DFT results

sodium silver manganese iodide (NaAgMnI4) [I-4, No. 82] / r²SCAN+U+rVV10 / unit cell volume (Z = 2): 537.2 Å³ / volume per atom: 38.37 Å³
Ba2SrNbO6 [P21/c] / DFT-r2SCAN / unit cell volume (Z = 2): 328.4 Å³
CsRb2Mg12As9 [Cmmm] / DFT-r2SCAN / unit cell volume: 1269 Å³ / number of formula units Z: 2 / volume per atom: 26.43 Å³
Ru3Ir [P-3m1] / DFT-PBEsol / unit cell volume (Z = 2): 108.1 Å³
calcium tantalum oxide (Ca3Ta2O8) [R-3m, No. 166] / r²SCAN+rVV10 / unit cell volume (hexagonal axes): 556.0 Å³ / number of atoms in the cell: 39
α-Co2Si / DFT-PBE / unit cell volume (12 atoms): 127.7 Å³ / volume per atom: 10.64 Å³
potassium lead oxide (K2PbO3) [C2/m, No. 12] / DFT-r2SCAN / unit cell volume (Z = 4): 391.4 Å³
tin magnesium oxide (Sn3MgO4) [Amm2, No. 38] / DFT (LDA) / unit cell volume: 270.2 Å³ / number of atoms in the cell: 16 / volume per atom: 16.89 Å³
YSbO3 [P21/c, No. 14] / r²SCAN+rVV10 / unit cell volume: 323.4 Å³ / number of formula units Z: 4 / volume per atom: 16.17 Å³
V3AsTe3 [P63/m, No. 176] / DFT-r2SCAN / unit cell volume: 340.5 Å³ / number of atoms in the cell: 14
In3Al2N2Sb3 [R3m] / DFT-PBEsol / unit cell volume (hexagonal axes, 30 atoms): 717.1 Å³ / volume per atom: 23.90 Å³
zirconium tungsten sulfide (ZrW2S6) [C2/m, No. 12] / rVV10 / unit cell volume: 366.4 Å³ / number of formula units Z: 2
RbMnZrF7 [Cmcm] / DFT-PBE / unit cell volume (Z = 4): 631.2 Å³ / volume per atom: 15.78 Å³
intermetallic Ni2Cu2Sn3 [Amm2, No. 38] / DFT-HSE06 / unit cell volume (14 atoms): 237.5 Å³ / volume per atom: 16.97 Å³
copper gallium sulfide (CuGaS2) [Pmn21, No. 31] / r²SCAN+D3(BJ)-ATM / unit cell volume (Z = 2): 148.6 Å³ / volume per atom: 18.57 Å³
YCoBN [P4/nmm, No. 129] / DFT-PBE / unit cell volume (8 atoms): 90.72 Å³
ordered Mg0.25Cd0.75Te [Pm-3m, No. 221] / rMS-RPBEl / unit cell volume: 223.5 Å³ / number of atoms in the cell: 8
KZr2O2N [P-3m1] / DFT-PBEsol / unit cell volume (Z = 1): 79.26 Å³
LiPd2Be15 [R-3m] / DFT-r2SCAN / unit cell volume (hexagonal axes): 490.9 Å³ / number of atoms in the cell: 54 / volume per atom: 9.090 Å³
CdI2-type GeI2 [P-3m1] / MS2 / unit cell volume: 112.0 Å³ / number of formula units Z: 1
intermetallic Ti6Co5Cu [Immm, No. 71] / DFT-r2SCAN / unit cell volume: 325.0 Å³ / number of formula units Z: 2
V2FeCu5 [P-4m2] / DFT-PBEsol / unit cell volume (8 atoms): 93.46 Å³
ZnTe [P-3m1] / HSE06+D3(BJ) / unit cell volume: 106.6 Å³ / number of atoms in the cell: 4 / volume per atom: 26.65 Å³
BaSr2HfTi2O9 [P-3m1, No. 164] / SevenNet-l3i5 (machine-learned potential) / unit cell volume: 197.4 Å³ / number of atoms in the cell: 15
intermetallic Zr2PtPdGa2 [P-6m2, No. 187] / DFT-r2SCAN / unit cell volume: 102.9 Å³ / number of atoms in the cell: 6 / volume per atom: 17.15 Å³
intermetallic V2TcFe [Fm-3m, No. 225] / DFT-r2SCAN / unit cell volume (16 atoms): 209.1 Å³
LiScSiO4 [Cmcm] / DFT-r2SCAN / unit cell volume: 291.8 Å³ / number of formula units Z: 4 / volume per atom: 10.42 Å³
Sn(SeO3)2 [Pa-3] / r²SCAN+rVV10 / unit cell volume: 542.2 Å³ / number of atoms in the cell: 36 / volume per atom: 15.06 Å³
GePbCSn [Pmm2, No. 25] / PET-OMat-S (machine-learned potential) / unit cell volume (Z = 1): 97.91 Å³
body-centered cubic Ta / DFT-r2SCAN / unit cell volume: 36.34 Å³ / number of atoms in the cell: 2 / volume per atom: 18.17 Å³
Li3PO2S2 [P21/c, No. 14] / DFT-r2SCAN / unit cell volume (32 atoms): 446.1 Å³ / volume per atom: 13.94 Å³
tetragonal perovskite SrZrO3 / r²SCAN+D3(BJ)-ATM / unit cell volume: 276.6 Å³ / number of atoms in the cell: 20